| Compound | Symmetry | Method | zz component of the Na electric-field-gradient tensor in its principal axis system [×10²¹ V/m²] | (Vxx − Vyy)/Vzz at the Na site | Na quadrupolar coupling constant CQ (absolute value) [MHz] | Highest Na NQR frequency [MHz] | zz component of the S electric-field-gradient tensor in its principal axis system [×10²¹ V/m²] | (Vxx − Vyy)/Vzz at the S site |
|---|---|---|---|---|---|---|---|---|
| NaNdS2 | R-3m | DFT (r2SCAN) | -0.02 | 0.00 | 0.050 | 0.025 | -0.047 | 0.00 |